Q: What does PBEsol give for Pb4SSe3 in P-6m2?
A: The unit cell volume is 272.4 Å³, the number of atoms in the cell is 8 and the volume per atom is 34.05 Å³.

Q: What does PBEsol give for CsCu2Cl3 in Cmcm?
A: The unit cell volume (Z = 4) is 611.5 Å³ and the volume per atom is 25.48 Å³.

Q: What does r2SCAN+rVV10 give for Ag2SnBr2F4 in I4/mmm?
A: The unit cell volume is 339.3 Å³, the number of atoms in the cell is 18 and the volume per atom is 18.85 Å³.

Q: What does PBEsol give for AuNiAgIn in F222?
A: The unit cell volume is 255.7 Å³ and the number of atoms in the cell is 16.

Task: estimate the PBEsol result for Hf3Mn2Ir in P4/mmm.
Answer: unit cell volume (Z = 1) 94.59 Å³ and volume per atom 15.77 Å³

Task: estimate the r2SCAN+rVV10 result for K2CrNpSe4 in P2/m.
Answer: unit cell volume (8 atoms) 214.8 Å³

Q: What does WC give for WMoN2 in P-3m1?
A: The unit cell volume is 39.85 Å³, the number of formula units Z is 1 and the volume per atom is 9.962 Å³.

Q: What does r2SCAN give for Na7Sr8Mn8AgH48 in Cm?
A: The unit cell volume (Z = 2) is 1616 Å³.

Task: estimate the PET-MAD-S 1.6 (machine-learned potential) result for ordered TlGaSe1.5S0.5 in Fmm2.
Answer: unit cell volume (32 atoms) 832.1 Å³

Task: estimate the r2SCAN result for Ba2AgCuTe2F2 in P-4m2.
Answer: unit cell volume (8 atoms) 192.9 Å³

Task: estimate the r2SCAN result for LaNiB in Cmce.
Answer: unit cell volume (Z = 8) 405.6 Å³

Task: estimate the r2SCAN result for ordered Cs0.5Na2.5As in P3m1.
Answer: unit cell volume (8 atoms) 243.5 Å³

Task: estimate the r2SCAN result for Au5Zn in P-62m.
Answer: unit cell volume 102.2 Å³ and number of atoms in the cell 6

Task: estimate the PET-OMAD-S (machine-learned potential) result for HfTi2S3 in P-62c.
Answer: unit cell volume 182.4 Å³ and number of atoms in the cell 12

Q: What does r2SCAN give for Hf19C12Te5 in P-62m?
A: The unit cell volume is 571.3 Å³, the number of formula units Z is 1 and the volume per atom is 15.87 Å³.

Q: What does PBEsol give for yttrium oxytungstate in C2/m?
A: The unit cell volume (Z = 4) is 465.6 Å³ and the volume per atom is 12.93 Å³.

Q: What does PBEsol give for zirconium disulfide in P21/c?
A: The unit cell volume is 238.1 Å³ and the number of atoms in the cell is 12.

Q: What does optB88-vdW give for TaWMo2 in C2/m?
A: The unit cell volume is 131.6 Å³ and the number of formula units Z is 2.

Task: estimate the r2SCAN result for AgVF7 in C2/c.
Answer: unit cell volume (Z = 4) 583.9 Å³

Q: What does PBE give for CaY3Au4 in Im-3m?
A: The unit cell volume (Z = 2) is 375.8 Å³.

Q: What does PBEsol give for zinc blende boron phosphide in F-43m?
A: The unit cell volume (8 atoms) is 92.38 Å³.

Q: What does rigid-ion Morse (force field) give for Zr2SnSiO8 in Imm2?
A: The unit cell volume is 277.0 Å³ and the number of formula units Z is 2.

Task: estimate the PBE result for NaGeP in P63mc.
Answer: unit cell volume (Z = 2) 135.8 Å³

Q: What does r2SCAN give for CsLiZrF6 in P312?
A: The unit cell volume (Z = 1) is 166.2 Å³ and the volume per atom is 18.47 Å³.